Computed values

- Ge/Si on Si(110): HSE06 with spin–orbit coupling conduction band discontinuity ΔE_c (positive if higher in Si) -0.144 eV, valence band discontinuity ΔE_v (positive if higher in Ge) 1.09 eV, calculated energy gap of Ge 0.173 eV, calculated energy gap of Si 1.12 eV; vs lab value: the interface of Ge with Si: valence band offset 0.22 eV (in size, Si grown on Ge, approximate, not strain-free); the interface of Si with Ge: conduction band offset 0.24 eV (in size, 298 K, n-Ge on p-Si heterojunction, capacitance-voltage)
- interface of Al0.5Ga0.5As0.9375Sb0.0625 with GaAs grown on GaAs(001): HSE06 with spin–orbit coupling conduction band discontinuity ΔE_c (positive if higher in GaAs) -0.341 eV, valence band discontinuity ΔE_v (positive if higher in Al0.5Ga0.5As0.9375Sb0.0625) -0.149 eV, calculated energy gap of Al0.5Ga0.5As0.9375Sb0.0625 1.793 eV, calculated energy gap of GaAs 1.304 eV
- interface of InGaAs (56.25% In) with In0.625Al0.125Ga0.25As grown on In0.625Ga0.375As(001): HSE06 with spin–orbit coupling conduction band discontinuity ΔE_c (positive if higher in In0.625Al0.125Ga0.25As) 0.081 eV, valence band discontinuity ΔE_v (positive if higher in In0.5625Ga0.4375As) 0.085 eV, calculated energy gap of In0.5625Ga0.4375As 0.549 eV, calculated energy gap of In0.625Al0.125Ga0.25As 0.715 eV
- interface of AlGaP (50% Al) with AlGaP (81.25% Al) grown on GaP(001): HSE06 with spin–orbit coupling conduction band discontinuity ΔE_c (positive if higher in Al0.8125Ga0.1875P) -0.186 eV, valence band discontinuity ΔE_v (positive if higher in Al0.5Ga0.5P) 0.181 eV, calculated energy gap of Al0.5Ga0.5P 2.213 eV, calculated energy gap of Al0.8125Ga0.1875P 2.208 eV
- interface of In0.875Ga0.125As0.4375P0.5625 with InGaP (87.5% In) grown on In0.25Ga0.75As(001): HSE06 with spin–orbit coupling conduction band discontinuity ΔE_c (positive if higher in In0.875Ga0.125P) 0.199 eV, valence band discontinuity ΔE_v (positive if higher in In0.875Ga0.125As0.4375P0.5625) 0.301 eV, calculated energy gap of In0.875Ga0.125As0.4375P0.5625 0.962 eV, calculated energy gap of In0.875Ga0.125P 1.46 eV
- β-Al0.75In0.25GaO3/β-Al1.25In0.25Ga0.5O3 on β-Ga2O3(001): a dielectric-dependent hybrid with spin–orbit coupling conduction band discontinuity ΔE_c (positive if higher in β-Al1.25In0.25Ga0.5O3) 0.202 eV, calculated energy gap of β-Al0.75In0.25GaO3 5.496 eV, calculated energy gap of β-Al1.25In0.25Ga0.5O3 5.923 eV
- interface of MgSTe (43.75% Te) with Hg0.1875Zn0.8125Se0.875Te0.125 grown on InP(110): HSE06 with spin–orbit coupling conduction band discontinuity ΔE_c (positive if higher in Hg0.1875Zn0.8125Se0.875Te0.125) -1.163 eV, valence band discontinuity ΔE_v (positive if higher in MgS0.5625Te0.4375) -0.280 eV, calculated energy gap of MgS0.5625Te0.4375 2.817 eV, calculated energy gap of Hg0.1875Zn0.8125Se0.875Te0.125 1.375 eV
- interface of InAlSb (62.5% In) with InSb grown on InSb(001): HSE06 with spin–orbit coupling conduction band discontinuity ΔE_c (positive if higher in InSb) -0.379 eV, valence band discontinuity ΔE_v (positive if higher in In0.625Al0.375Sb) -0.073 eV, calculated energy gap of In0.625Al0.375Sb 0.528 eV, calculated energy gap of InSb 0.077 eV
- interface of Ge with Si0.5Ge0.375Sn0.125 grown on Ge(110): HSE06 with spin–orbit coupling conduction band discontinuity ΔE_c (positive if higher in Si0.5Ge0.375Sn0.125) -0.140 eV, valence band discontinuity ΔE_v (positive if higher in Ge) 0.254 eV, calculated energy gap of Ge 0.716 eV, calculated energy gap of Si0.5Ge0.375Sn0.125 0.831 eV
- GaAs/Al0.6875Ga0.3125As0.875P0.125 on GaAs(001): HSE06 with spin–orbit coupling conduction band discontinuity ΔE_c (positive if higher in Al0.6875Ga0.3125As0.875P0.125) 0.197 eV, valence band discontinuity ΔE_v (positive if higher in GaAs) 0.448 eV, calculated energy gap of GaAs 1.304 eV, calculated energy gap of Al0.6875Ga0.3125As0.875P0.125 1.949 eV
- interface of Al0.3125Ga0.6875P0.6875Sb0.3125 with Ge grown on Ge(110): HSE06 with spin–orbit coupling (remark: this method failed a lab check: barrier for electrons) conduction band discontinuity ΔE_c (positive if higher in Ge) -0.231 eV
- interface of β-Ga2O3 with β-Al1.25In0.25Ga0.5O3 grown on β-Al1.25In0.25Ga0.5O3(001): a dielectric-dependent hybrid with spin–orbit coupling conduction band discontinuity ΔE_c (positive if higher in β-Al1.25In0.25Ga0.5O3) 0.650 eV, calculated energy gap of β-Ga2O3 5.149 eV, calculated energy gap of β-Al1.25In0.25Ga0.5O3 5.997 eV
- MgTe/CdTe on CdTe(001): HSE06 with spin–orbit coupling conduction band discontinuity ΔE_c (positive if higher in CdTe) -1.01 eV, valence band discontinuity ΔE_v (positive if higher in MgTe) -0.663 eV, calculated energy gap of MgTe 2.93 eV, calculated energy gap of CdTe 1.27 eV
- interface of InGaN (12.5% In) with AlGaN (43.75% Al) grown on GaN(0001): HSE06 with spin–orbit coupling conduction band discontinuity ΔE_c (positive if higher in Al0.4375Ga0.5625N) 0.841 eV, calculated energy gap of In0.125Ga0.875N 2.746 eV, calculated energy gap of Al0.4375Ga0.5625N 4.003 eV
- interface of AlAs with AlGaAs (56.25% Al) grown on AlAs0.8125P0.1875(001): HSE06 with spin–orbit coupling conduction band discontinuity ΔE_c (positive if higher in Al0.5625Ga0.4375As) 0.242 eV, valence band discontinuity ΔE_v (positive if higher in AlAs) -0.261 eV, calculated energy gap of AlAs 1.94 eV, calculated energy gap of Al0.5625Ga0.4375As 1.92 eV
- interface of InAs with AlSb grown on InP0.6875Sb0.3125(001): HSE06 with spin–orbit coupling conduction band discontinuity ΔE_c (positive if higher in AlSb) 1.35 eV, valence band discontinuity ΔE_v (positive if higher in InAs) -0.231 eV, calculated energy gap of InAs 0.300 eV, calculated energy gap of AlSb 1.42 eV; vs lab value: the interface of AlSb with InAs: conduction band offset 1.3 eV (AlSb's edge is the higher), valence band offset 0.13 eV (in size)